Computed values

crystal  symmetry  case  functional  remark  result  experiment
Mg$_2$SiGePSb$_3$  P1, #1  -  optB86b-vdW  -  hole eff. mass (directional harmonic avg.) 0.166 m0; excess enthalpy over a mechanical mixture of C2 Mg$_2$Si$_2$PSb$_3$ and C2 Mg$_2$Ge$_2$PSb$_3$ -0.716 meV atom⁻¹  -
MgHgZn$_2$Te$_4$  I$\bar{4}$, #82  -  mTASK  -  hole eff. mass (directional harmonic avg.) 0.284 m0  -
Al2SiS  I-42d  -  MS2  -  hole eff. mass (directional harmonic avg.) 0.651 m0  -
Li$_4$Tl$_2$Al$_2$Se$_3$S$_5$  P1, #1  -  DFT (PBEsol)  -  hole eff. mass (directional harmonic avg.) 0.540 m0  -
SnTiO$_3$  P2$_1$/m, #11  -  optB88-vdW  -  hole eff. mass (directional harmonic avg.) 1.239 m0  -
BiAuTe$_2$  R$\bar{3}$m, #166  -  DFT (PBEsol)  doubtful  hole eff. mass (directional harmonic avg.) 0.545 m0  -
calcite-type InBO3  R-3c  +1% uniaxial strain along [1-100]  DFT-LDA  doubtful  hole eff. mass (directional harmonic avg.) 1.460 m0  -
Al$_3$PAs$_2$  P3m1, #156  -  HLE17  -  hole eff. mass (directional harmonic avg.) 0.337 m0  -
Cd$_2$HgZnSe$_4$  P$\bar{4}$m2, #115  -  GLLB-SC  -  hole eff. mass (directional harmonic avg.) 0.170 m0  -
Mg$_2$CdZnTe$_4$  Amm2, #38  -  r2SCAN-L  -  hole eff. mass (directional harmonic avg.) 0.399 m0  -
Ba$_2$La$_2$Cu$_2$Se$_3$S$_3$  P$\bar{1}$, #2  (2+2) SL  DFT (PBEsol)  -  hole eff. mass (directional harmonic avg.) 1.375 m0  -
CuCd$_2$GaTe$_4$  Pmn2$_1$, #31  -  DFT (PBEsol)  -  hole eff. mass (directional harmonic avg.) 0.129 m0; 50th-percentile optical transition energy 3.569 eV  -
CsLiGeF$_6$  P312, #149  -  DFT (PBEsol)  doubtful  hole eff. mass (directional harmonic avg.) 3.316 m0  -
KCdCO3Cl  P-6m2  -  SCAN  doubtful  hole eff. mass (directional harmonic avg.) 5.080 m0  -
Cu$_2$HgSiS$_2$TeSe  P1, #1  biaxial ε$_∥$ = -1.5%, (001) plane  HSE06 hybrid DFT  doubtful  hole eff. mass (directional harmonic avg.) 0.633 m0  -
Ga$_5$AlP$_2$Sb$_4$  C2, #5  (001) biaxial strain, ε$_∥$ = -2.4%, ε$_⊥$ = 0  DFT (PBEsol)  -  hole eff. mass (directional harmonic avg.) 0.133 m0; E(ε) − E(0) 13.96 meV atom⁻¹; average in-plane stress (tensile positive) -3.725 GPa  -
CsNa$_2$Sb  Fm$\bar{3}$m, #225  -  r2SCAN meta-GGA  -  hole eff. mass (directional harmonic avg.) 0.291 m0  -
BaSbH  P1, #1  (010) biaxial strain, ε$_∥$ = +3%, ε$_⊥$ = 0  DFT (PBEsol)  doubtful  hole eff. mass (directional harmonic avg.) 0.579 m0; E(ε) − E(0) 8.548 meV atom⁻¹  -
PbSiO$_3$  Pmmn, #59  fixed PbCO$_3$ cell  rev-vdW-DF2  -  hole eff. mass (directional harmonic avg.) 1.087 m0; 50th-percentile optical transition energy 7.040 eV  -
Ca$_3$PIBr$_2$  P4/mmm, #123  -  rMS-RPBEl  -  hole eff. mass (directional harmonic avg.) 0.480 m0  -
NaNCO  Cm, #8  fixed AgNCO cell  r2SCAN+rVV10  doubtful  hole eff. mass (directional harmonic avg.) 3.573 m0  -
ZnHfN2  I-42d  -  DFT-LDA  doubtful  hole eff. mass (directional harmonic avg.) 1.366 m0  -
Ga$_2$AlB$_2$P$_5$  R3m, #160  -  DFT (PBEsol)  -  hole eff. mass (directional harmonic avg.) 0.354 m0  -
CuCdHgAs$_2$O$_8$  P1, #1  -  DFT (PBEsol)  -  hole eff. mass (directional harmonic avg.) 2.458 m0; Voigt–Reuss–Hill shear modulus 20.03 GPa; E$_{VRH}$ 53.83 GPa; maximum zone-centre vibrational frequency of the computational cell 817.9 cm⁻¹; maximum local spin moment 0.606 μ_B; Poisson's ratio (Voigt–Reuss–Hill average) 0.344  -
15R-ZnS  -  sheared by +1.5% between the [1$\bar{1}$00] and [11$\bar{2}$0] axes  r2SCAN meta-GGA  -  hole eff. mass (directional harmonic avg.) 0.443 m0; E(ε) − E(0) 0.460 meV atom⁻¹; shear component of the stress tensor 0.516 GPa  unstrained ZnS (wurtzite, P63mc): hole mass = 0.6 m_e
NaBiHf$_2$O$_6$  C2/m, #12  -  r2SCAN meta-GGA  doubtful  hole eff. mass (directional harmonic avg.) 2.341 m0  -
GaBNAs  P$\bar{6}$m2, #187  -  DFT-LDA  doubtful: the gap is so narrow that the bands may be inverted  hole eff. mass (directional harmonic avg.) 0.176 m0  -
Cs$_4$Au$_2$AsP  Amm2, #38  uniaxial [100] strain of -2.4%  DFT-LDA  -  hole eff. mass (directional harmonic avg.) 0.751 m0  -
SnCd3Se4  I-42m  -  WC  -  hole eff. mass (directional harmonic avg.) 0.749 m0  -
MgAg2SiTeSe3  Cm  -  WC  -  hole eff. mass (directional harmonic avg.) 0.629 m0  -
HgAs$_2$  Pna2$_1$, #33  -  HSE06 hybrid DFT  doubtful: two programs disagree under PBEsol  hole eff. mass (directional harmonic avg.) 0.331 m0  -
TiGe$_2$O$_6$  P$\bar{3}$1m, #162  fixed ZrGe$_2$O$_6$ cell  TASK  doubtful  hole eff. mass (directional harmonic avg.) 1.628 m0  -